Simulation summary

With PBEsol+DMFT at 600 K with a fixed double counting, we obtain for Ni₃Cs₂Te₄ [Ibam, orthorhombic] (double counting: fixed, bands: pbesol, kelvin: 600) a percentage of magnetic-ion-derived states at the poorer edge of the DMFT gap E_g, reported as 0 if E_g is zero or set by a wide band of 0.00 % and an electronic heat capacity coefficient by DMFT of 26.1 mJ/(mol K²).

With a learned potential, harmonic, on a structure that the potential relaxed and DFT didn't, we obtain for AlSb [F-43m] an ω_upper/ω_lower of the lowest phonon gap (MLIP, 1 if none) of 1.88, a vibrational zero-point energy calculated with a machine learning force field of 37.8 meV/atom and a harmonic lattice entropy at 298 K from ML force field phonons of 63.8 J/(mol K). When AlSb (F-43m) is measured, the standard entropy is 15.53 cal/(mol K) (298 K).

Calculations on LaScNi2Si4 [Amm2] with r2SCAN yield an energy above the convex hull of 34 meV/atom, a cohesive energy of 5.26 eV atom⁻¹, a total DOS at the Fermi energy of 0.36 per eV per atom, a band-structure Sommerfeld coefficient γ_band of 6.88 mJ/(mol K²) and a ρ of 5.24 g/cc.

Calculations on KGdPdO3 [C2/m] with r2SCAN yield an isochoric heat capacity C_V at T = 50 K of 28.8 J/(mol K), an isochoric heat capacity C_V at T = 100 K of 68.4 J/(mol K), an isochoric heat capacity C_V at T = 200 K of 109.2 J/(mol K), an isochoric heat capacity C_V at T = 298 K of 126.6 J/(mol K), an isochoric heat capacity C_V at T = 600 K of 142.8 J/(mol K) and an isochoric heat capacity C_V at T = 1000 K of 147.0 J/(mol K).

Calculations on La2Rh4Bi3 [Cmce] with r2SCAN yield an energy above the convex hull of 43 meV/atom, a cohesive energy of 4.66 eV atom⁻¹, a total DOS at the Fermi energy of 0.62 per eV per atom, a band-structure Sommerfeld coefficient γ_band of 13.23 mJ/(mol K²), a ρ of 11.02 g/cc and a heat of formation with spin-orbit effects included of -0.560 eV atom⁻¹.

Calculations on IrRe [P6̄m2, hexagonal] with r2SCAN yield an energy above the convex hull of 107 meV/atom, a cohesive energy of 7.54 eV atom⁻¹, a total DOS at the Fermi energy of 0.64 per eV per atom, a band-structure Sommerfeld coefficient γ_band of 3.00 mJ/(mol K²), a ρ of 21.92 g/cc and a heat of formation with spin-orbit effects included of -0.192 eV atom⁻¹.

With PBEsol+DMFT, we obtain for Al₅Cu₂Ru₂Ni [Cm, monoclinic] a Sommerfeld coefficient of 11.40 mJ/(mol K²).

With r²SCAN+rVV10, we obtain for La₃C₂ [P3̄m1, trigonal] an energy above the convex hull of 61 meV/atom, a cohesive energy of 5.81 eV atom⁻¹, a total DOS at the Fermi energy of 0.39 per eV per atom, a band-structure Sommerfeld coefficient γ_band of 4.60 mJ/(mol K²) and a ρ of 5.77 g/cc.

With r2SCAN, we obtain for sigma-AlTa₂ a S_vib(50 K) of 8.4 J/(mol K), a S_vib(100 K) of 30.6 J/(mol K), a S_vib(200 K) of 68.1 J/(mol K), a S_vib(298 K) of 94.5 J/(mol K), a S_vib(600 K) of 144.3 J/(mol K) and a S_vib(1000 K) of 182.1 J/(mol K).

With PBEsol+DMFT, we obtain for C15 Ni₂Hf a Sommerfeld coefficient of 4.551 mJ/(mol K²).

Calculations on BiPbOF₃ [P4/nmm, tetragonal] with r²SCAN, harmonic yield a first phonon band gap edge ratio from r2SCAN (upper/lower, 1 when there is no gap) of 1, an E_ZPE (r2SCAN) of 33.4 meV/atom and a vibrational entropy S_vib at 298 K (r2SCAN) of 207.6 J/(mol K).

Calculations on Y4ZrSi [Pbcm] with PET-OMat, harmonic, on a structure that the potential relaxed and DFT didn't yield an ω_upper/ω_lower of the lowest phonon gap (MLIP, 1 if none) of 1, a vibrational zero-point energy calculated with a machine learning force field of 24.5 meV/atom and a harmonic lattice entropy at 298 K from ML force field phonons of 236.4 J/(mol K).

Calculations on Ga₂Nb₂Ti [P4/mbm, tetragonal] with r2SCAN yield an energy above the convex hull of 27 meV/atom, a cohesive energy of 5.09 eV atom⁻¹, a total DOS at the Fermi energy of 0.73 per eV per atom, a band-structure Sommerfeld coefficient γ_band of 8.55 mJ/(mol K²) and a ρ of 7.47 g/cc.

Calculations on Pd₂TiSiGe [I4mm, tetragonal] with PBEsol+DMFT yield a Sommerfeld coefficient of 8.340 mJ/(mol K²).

With PBEsol+DMFT, we obtain for RhLaGe [P4/nmm, tetragonal] a Sommerfeld coefficient of 6.273 mJ/(mol K²).

Calculations on Sn₅AuTe₄ [I4/mmm, tetragonal] with r²SCAN+rVV10 yield an energy above the convex hull of 63 meV/atom, a cohesive energy of 3.31 eV atom⁻¹, a total DOS at the Fermi energy of 0.28 per eV per atom, a band-structure Sommerfeld coefficient γ_band of 6.6 mJ/(mol K²), a ρ of 7.35 g/cc and a heat of formation with spin-orbit effects included of -0.180 eV atom⁻¹.

Calculations on WB₂ [Pmmn, orthorhombic] with r2SCAN yield an energy above the convex hull of 13 meV/atom, a cohesive energy of 7.14 eV atom⁻¹, a total DOS at the Fermi energy of 0.14 per eV per atom, a band-structure Sommerfeld coefficient γ_band of 0.99 mJ/(mol K²), a ρ of 11.94 g/cc and a heat of formation with spin-orbit effects included of -0.344 eV atom⁻¹. Experimentally, WB2 (hexagonal) has a density of 12.75 g/cm³.

Calculations on ordered Hg₀.₅Zn₀.₅Se [Pmn2₁, orthorhombic] with r²SCAN+rVV10 yield an isochoric heat capacity C_V at T = 50 K of 21.6 J/(mol K), an isochoric heat capacity C_V at T = 100 K of 36.8 J/(mol K), an isochoric heat capacity C_V at T = 200 K of 45.8 J/(mol K), an isochoric heat capacity C_V at T = 298 K of 48.0 J/(mol K), an isochoric heat capacity C_V at T = 600 K of 49.4 J/(mol K) and an isochoric heat capacity C_V at T = 1000 K of 49.8 J/(mol K).

Calculations on ordered In₀.₂₅Al₀.₇₅P₀.₇₅As₀.₂₅ [Pmm2, orthorhombic] with PET-OMAD-S (machine-learned potential) yield a minimum optical phonon frequency ω_min at the Γ point (imaginary modes negative) of 65.94 cm⁻¹, a mean linear expansion coefficient α at 300 K of 3.443 ppm/K, a Gruneisen gamma at 300 K of 0.475, a constant-pressure heat capacity at 300 K of 43.28 J/(mol K) and a standard entropy at 298.15 K of 52.38 J/(mol K).

With PBEsol+DMFT, we obtain for CuNd₂O₄ [I4/mmm, tetragonal] (on the lattice of Dy2CuO4) a Sommerfeld coefficient of 2.926 mJ/(mol K²).

Calculations on a-ZrO₂–Bi₂O₃ (67.5 mol% ZrO₂, 32.5 mol% Bi₂O₃) with r²SCAN+rVV10 (remark: a learned potential made the glass) yield a vibrational entropy at 300 K of 2.87 k_B per atom and a ZPVE of 58.4 meV/atom.

Calculations on AlPd₃La₂Si₄ [P4̄m2, tetragonal] with r2SCAN yield an energy above the convex hull of 36 meV/atom, a cohesive energy of 5.12 eV atom⁻¹, a total DOS at the Fermi energy of 0.35 per eV per atom, a band-structure Sommerfeld coefficient γ_band of 8.2 mJ/(mol K²) and a ρ of 6.61 g/cc.

Calculations on NbTi₄N₄ [I4/m, tetragonal] with PBEsol+DMFT yield a Sommerfeld coefficient of 12.519 mJ/(mol K²).

Calculations on ScGe₃Te [P3̄m1, trigonal] (temperature: 1100, phases: both) with r2SCAN yield a ΔH_fus at 1100 K (AIMD) of 128.5 kJ/mol, a ρ_liq (1100 K, AIMD) of 4.89 g/cc, an electronic density of states at the Fermi level of the liquid at 1100 K from ab initio molecular dynamics of 0.41 per eV and atom and a V_cryst (AIMD, 1100 K) of 26.87 A^3/atom.

With PBEsol+DMFT, we obtain for SnRu₃Cr₂ [P4/mmm, tetragonal] a Sommerfeld coefficient of 42.840 mJ/(mol K²).

Calculations on Fe3Sn2 [R-3m] (-3% biaxial strain in the (0001) plane) with PBEsol+DMFT yield a Sommerfeld coefficient of 113.45 mJ/(mol K²).

With PBEsol+DMFT, we obtain for the (001) surface of Ru2Co3 [Immm] (12.6 Å film) a Sommerfeld coefficient of 62.80 mJ/(mol K²).

Calculations on VO [Pmmn] with r²SCAN, quasi-harmonic to first order, at constant pressure, with the electrons' part, if any yield a r2SCAN-calculated heat capacity Cp at 300 K of 39.8 J/(mol K). In the lab, VO (Fm-3m) shows a heat capacity of 45.5 J/(mol K) (298.15 K).

Calculations on Al₂V₃C₂N₃ [R3m, rhombohedral] with PBEsol+DMFT yield a Sommerfeld coefficient of 15.44 mJ/(mol K²).

With r2SCAN, we obtain for Ca6In2ON [Fm-3m] an energy above the convex hull of 26 meV/atom, a cohesive energy of 3.68 eV atom⁻¹, a total DOS at the Fermi energy of 0.61 per eV per atom, a band-structure Sommerfeld coefficient γ_band of 14.3 mJ/(mol K²) and a ρ of 3.54 g/cc.

With r2SCAN, we obtain for WVB₂ [Pmc2₁, orthorhombic] an energy above the convex hull of 14 meV/atom, a cohesive energy of 6.94 eV atom⁻¹, a total DOS at the Fermi energy of 0.44 per eV per atom, a band-structure Sommerfeld coefficient γ_band of 4.16 mJ/(mol K²), a ρ of 11 g/cc and a heat of formation with spin-orbit effects included of -0.673 eV atom⁻¹.

With PBEsol+DMFT, we obtain for Co₂Mn₂YLaAs₄ [C222, orthorhombic] (on the lattice of LaYMn2Co2P4) a Sommerfeld coefficient of 18.98 mJ/(mol K²).